First-principles data

- LuSrIO6 (P-31c): DFT (r2SCAN) electron occupation of the 2p subshell per oxygen atom 5.0, occupied O 2p band center relative to the valence band maximum -2.09 eV
- Cu4Mg2Ca3 (C2/m): DFT (r2SCAN) electron occupation of the 3d subshell per copper atom 9.9, normalized first moment of the occupied Cu 3d projected density of states about EF -3.04 eV
- In6YLa (P-6m2): DFT (r2SCAN) electron occupation of the 5s subshell per indium atom 1.1, normalized first moment of the occupied In 5s projected density of states about EF -5.34 eV, electron occupation of the 5p subshell per indium atom 1.9, normalized first moment of the occupied In 5p projected density of states about EF -2.95 eV
- PdNi2Te2 (C2/c): DFT (r2SCAN) electron occupation of the 5p subshell per tellurium atom 4.3, normalized first moment of the occupied Te 5p projected density of states about EF -4.45 eV
- LaTiP2O8 (C2): r2SCAN+U electron occupation of the 5d subshell per lanthanum atom 1.0, occupied La 5d band center relative to the valence band maximum -5.48 eV, electron occupation of the 4f subshell per lanthanum atom 0.2, occupied La 4f band center relative to the valence band maximum -4.29 eV, electron occupation of the 3d subshell per titanium atom 2.1, occupied Ti 3d band center relative to the valence band maximum -3.07 eV
- Sn4NiCa (Cmcm): DFT (r2SCAN) electron occupation of the 3d subshell per nickel atom 8.9, normalized first moment of the occupied Ni 3d projected density of states about EF -2.07 eV, electron occupation of the 5s subshell per tin atom 1.6, normalized first moment of the occupied Sn 5s projected density of states about EF -7.21 eV, electron occupation of the 5p subshell per tin atom 2.8, normalized first moment of the occupied Sn 5p projected density of states about EF -3.10 eV
- KNaPt(CN)4·3H2O (Cc): r2SCAN+rVV10 electron occupation of the 2p subshell per oxygen atom 5.0, occupied O 2p band center relative to the valence band maximum -5.43 eV, electron occupation of the 2p subshell per nitrogen atom 3.7, occupied N 2p band center relative to the valence band maximum -4.22 eV, electron occupation of the 1s subshell per hydrogen atom 0.4, occupied H 1s band center relative to the valence band maximum -8.64 eV
- CaPtAuAl2 (P4/nmm): DFT (r2SCAN) electron occupation of the 5d subshell per platinum atom 9.2, normalized first moment of the occupied Pt 5d projected density of states about EF -3.90 eV, electron occupation of the 5d subshell per gold atom 9.7, normalized first moment of the occupied Au 5d projected density of states about EF -5.42 eV, electron occupation of the 3p subshell per aluminum atom 2.4, normalized first moment of the occupied Al 3p projected density of states about EF -3.36 eV
- Ti6NSe2 (C2/m): DFT (r2SCAN) electron occupation of the 3d subshell per titanium atom 2.9, normalized first moment of the occupied Ti 3d projected density of states about EF -1.77 eV, electron occupation of the 2p subshell per nitrogen atom 4.2, normalized first moment of the occupied N 2p projected density of states about EF -5.33 eV, electron occupation of the 4p subshell per selenium atom 4.5, normalized first moment of the occupied Se 4p projected density of states about EF -5.97 eV
- La2FeIr4Ge3 (P-4m2): DFT (r2SCAN) electron occupation of the 5d subshell per iridium atom 8.1, normalized first moment of the occupied Ir 5d projected density of states about EF -3.03 eV, electron occupation of the 4s subshell per germanium atom 1.4, normalized first moment of the occupied Ge 4s projected density of states about EF -9.52 eV, electron occupation of the 4p subshell per germanium atom 2.8, normalized first moment of the occupied Ge 4p projected density of states about EF -4.01 eV
- Na2C2 (sodium carbide) (Immm): DFT (r2SCAN) electron occupation of the 2p subshell per carbon atom 3.3, occupied C 2p band center relative to the valence band maximum -1.40 eV
- C10H11ClO3 (Cc): r2SCAN+rVV10 electron occupation of the 2p subshell per carbon atom 2.7, occupied C 2p band center relative to the valence band maximum -5.55 eV, electron occupation of the 1s subshell per hydrogen atom 0.7, occupied H 1s band center relative to the valence band maximum -5.87 eV, electron occupation of the 2p subshell per oxygen atom 4.2, occupied O 2p band center relative to the valence band maximum -4.88 eV
- La3AsTe2 (Immm): r2SCAN+rVV10 electron occupation of the 5d subshell per lanthanum atom 2.1, electron occupation of the 4f subshell per lanthanum atom 0.2, normalized first moment of the occupied La 4f projected density of states about EF -2.20 eV, electron occupation of the 4s subshell per arsenic atom 1.5, normalized first moment of the occupied As 4s projected density of states about EF -10.66 eV, electron occupation of the 4p subshell per arsenic atom 3.8
- Al3Hf3N (Fd-3m): DFT (r2SCAN) electron occupation of the 5d subshell per hafnium atom 3.0, normalized first moment of the occupied Hf 5d projected density of states about EF -2.43 eV, electron occupation of the 3p subshell per aluminum atom 2.3, normalized first moment of the occupied Al 3p projected density of states about EF -3.73 eV, electron occupation of the 2p subshell per nitrogen atom 4.1, normalized first moment of the occupied N 2p projected density of states about EF -5.02 eV
- Ni3Cu2 (R-3m): DFT (r2SCAN) electron occupation of the 3d subshell per nickel atom 8.8, normalized first moment of the occupied Ni 3d projected density of states about EF -2.03 eV, electron occupation of the 3d subshell per copper atom 9.8, normalized first moment of the occupied Cu 3d projected density of states about EF -3.03 eV
- N2H9AsO4 (P21/c): r2SCAN+rVV10 electron occupation of the 2p subshell per nitrogen atom 4.3, occupied N 2p band center relative to the valence band maximum -6.28 eV, electron occupation of the 1s subshell per hydrogen atom 0.4, occupied H 1s band center relative to the valence band maximum -6.48 eV, electron occupation of the 4s subshell per arsenic atom 0.5, occupied As 4s band center relative to the valence band maximum -7.96 eV
- IrNi2Hf2 (P4/mbm): DFT (r2SCAN) electron occupation of the 5d subshell per hafnium atom 3.1, normalized first moment of the occupied Hf 5d projected density of states about EF -2.81 eV, electron occupation of the 3d subshell per nickel atom 8.8, normalized first moment of the occupied Ni 3d projected density of states about EF -2.36 eV, electron occupation of the 5d subshell per iridium atom 8.0, normalized first moment of the occupied Ir 5d projected density of states about EF -2.65 eV
- AgTl2LiS4 (I-4): r2SCAN+rVV10 electron occupation of the 6s subshell per thallium atom 1.2, occupied Tl 6s band center relative to the valence band maximum -6.64 eV, electron occupation of the 6p subshell per thallium atom 1.5, electron occupation of the 4d subshell per silver atom 9.8, occupied Ag 4d band center relative to the valence band maximum -2.76 eV, electron occupation of the 3p subshell per sulfur atom 4.7
- CuPbCa2F8 (P-1): r2SCAN+U electron occupation of the 6s subshell per lead atom 1.9, occupied Pb 6s band center relative to the valence band maximum -4.33 eV, electron occupation of the 6p subshell per lead atom 0.7, occupied Pb 6p band center relative to the valence band maximum -3.77 eV, electron occupation of the 3d subshell per copper atom 9.1, occupied Cu 3d band center relative to the valence band maximum -3.47 eV
- YIrIn2 (Cmcm): DFT (r2SCAN) electron occupation of the 5p subshell per indium atom 2.2, normalized first moment of the occupied In 5p projected density of states about EF -3.13 eV
- Ir5Ni4Ta4 (I4/m): DFT (r2SCAN) electron occupation of the 5d subshell per tantalum atom 3.9, normalized first moment of the occupied Ta 5d projected density of states about EF -3.53 eV, electron occupation of the 3d subshell per nickel atom 8.8, normalized first moment of the occupied Ni 3d projected density of states about EF -2.00 eV, electron occupation of the 5d subshell per iridium atom 7.9, normalized first moment of the occupied Ir 5d projected density of states about EF -3.72 eV
- Al4Ga3ZnLa2 (P-4m2): DFT (r2SCAN) electron occupation of the 5d subshell per lanthanum atom 2.2, normalized first moment of the occupied La 5d projected density of states about EF -2.70 eV, electron occupation of the 4f subshell per lanthanum atom 0.2, normalized first moment of the occupied La 4f projected density of states about EF -1.54 eV, electron occupation of the 3d subshell per zinc atom 9.9, normalized first moment of the occupied Zn 3d projected density of states about EF -7.92 eV
- CoW3B4 (Pmm2): DFT (r2SCAN) electron occupation of the 5d subshell per tungsten atom 4.9, normalized first moment of the occupied W 5d projected density of states about EF -4.14 eV, electron occupation of the 3d subshell per cobalt atom 7.8, normalized first moment of the occupied Co 3d projected density of states about EF -2.16 eV, electron occupation of the 2p subshell per boron atom 2.6, normalized first moment of the occupied B 2p projected density of states about EF -5.83 eV
- VMgBiO5 (P21/c): DFT (r2SCAN) electron occupation of the 6s subshell per bismuth atom 1.7, occupied Bi 6s band center relative to the valence band maximum -7.68 eV, electron occupation of the 6p subshell per bismuth atom 1.3, occupied Bi 6p band center relative to the valence band maximum -3.15 eV, electron occupation of the 3d subshell per vanadium atom 2.9, occupied V 3d band center relative to the valence band maximum -3.24 eV
- Cu2RhNi2 (C2/m): DFT (r2SCAN) electron occupation of the 3d subshell per nickel atom 8.8, normalized first moment of the occupied Ni 3d projected density of states about EF -1.97 eV, electron occupation of the 4d subshell per rhodium atom 8.5, normalized first moment of the occupied Rh 4d projected density of states about EF -2.82 eV, electron occupation of the 3d subshell per copper atom 9.7, normalized first moment of the occupied Cu 3d projected density of states about EF -2.98 eV
- IrRh4Ti (Cmmm): DFT (r2SCAN) electron occupation of the 3d subshell per titanium atom 2.8, normalized first moment of the occupied Ti 3d projected density of states about EF -2.52 eV, electron occupation of the 4d subshell per rhodium atom 8.2, normalized first moment of the occupied Rh 4d projected density of states about EF -2.85 eV, electron occupation of the 5d subshell per iridium atom 7.8, normalized first moment of the occupied Ir 5d projected density of states about EF -3.36 eV
- Au4Cu2La3 (C2/m): DFT (r2SCAN) electron occupation of the 5d subshell per lanthanum atom 2.2, normalized first moment of the occupied La 5d projected density of states about EF -2.62 eV, electron occupation of the 4f subshell per lanthanum atom 0.2, normalized first moment of the occupied La 4f projected density of states about EF -2.26 eV, electron occupation of the 3d subshell per copper atom 9.7, normalized first moment of the occupied Cu 3d projected density of states about EF -2.74 eV
- NiW2P3 (C2/m): DFT (r2SCAN) electron occupation of the 5d subshell per tungsten atom 5.2, normalized first moment of the occupied W 5d projected density of states about EF -3.54 eV, electron occupation of the 3d subshell per nickel atom 8.8, normalized first moment of the occupied Ni 3d projected density of states about EF -2.61 eV, electron occupation of the 3p subshell per phosphorus atom 3.6, normalized first moment of the occupied P 3p projected density of states about EF -4.89 eV
- La3Pt2Si2N3 (I4/mmm): DFT (r2SCAN) electron occupation of the 3p subshell per silicon atom 2.4, normalized first moment of the occupied Si 3p projected density of states about EF -5.09 eV, electron occupation of the 2p subshell per nitrogen atom 4.0, normalized first moment of the occupied N 2p projected density of states about EF -3.49 eV
- CaRbPS4 (P21/m): r2SCAN+rVV10 electron occupation of the 4p subshell per rubidium atom 6.0, occupied Rb 4p band center relative to the valence band maximum -10.04 eV, electron occupation of the 3p subshell per phosphorus atom 2.8, electron occupation of the 3p subshell per sulfur atom 4.8, occupied S 3p band center relative to the valence band maximum -1.93 eV
- RhCu2Zn6 (C2/m): DFT (r2SCAN) electron occupation of the 4d subshell per rhodium atom 8.8, normalized first moment of the occupied Rh 4d projected density of states about EF -2.40 eV, electron occupation of the 3d subshell per copper atom 9.8, normalized first moment of the occupied Cu 3d projected density of states about EF -3.45 eV, electron occupation of the 3d subshell per zinc atom 10, normalized first moment of the occupied Zn 3d projected density of states about EF -7.85 eV
- Rh2Ni3 (R-3m): DFT (r2SCAN) electron occupation of the 3d subshell per nickel atom 8.7, normalized first moment of the occupied Ni 3d projected density of states about EF -2.25 eV, electron occupation of the 4d subshell per rhodium atom 8.3, normalized first moment of the occupied Rh 4d projected density of states about EF -3.12 eV